Computed values

CaCuP2O7 (P21/c) by PBE+D3 → E_f -2.2 eV atom⁻¹
Ni2Te (Cmcm, No. 63) by r²SCAN+rVV10 → E_f -0.1 eV atom⁻¹
Cd2PbF6 (C2/m, No. 12) by r²SCAN → E_f -2.4 eV atom⁻¹
Zr4Ir2In5 (P2/m) by r²SCAN → E_f -0.6 eV atom⁻¹
Ge2Pb7C3 (Cm, No. 8) by N12 (remark: doubtful: it includes the strain energy of another functional's geometry) → E_f 0.8 eV atom⁻¹
C24H34CoN2O10 (P-1) by r²SCAN+rVV10 → E_f -0.4 eV atom⁻¹
orthorhombic Zn2BaAs2 by MS2 → E_f -0.7 eV atom⁻¹
PSeAt (P21/c) by r²SCAN+rVV10 → E_f 0.0 eV atom⁻¹